{"formula": "delafossite CuAlO2", "sg": "R-3m", "xc": "PBE+D3(BJ)", "volume of the unit cell (hexagonal axes, Z = 3) [Å³]": 120.4, "volume per atom [Å³]": 10.03}
{"formula": "inverse perovskite Lu3InN", "xc": "r²SCAN+rVV10", "volume of the unit cell [Å³]": 99.75, "number of formula units Z": 1, "volume per atom [Å³]": 19.95}
{"formula": "Eu2CrSnO6", "sg": "Fm-3m", "xc": "r²SCAN+U", "volume of the conventional unit cell [Å³]": 492.0, "number of atoms in the cell": 40, "volume per atom [Å³]": 12.30}
{"formula": "Fe1 Mn3 Si6", "sg": "Pcc2", "xc": "r²SCAN", "conventional cell volume (20 atoms) [Å³]": 247.4}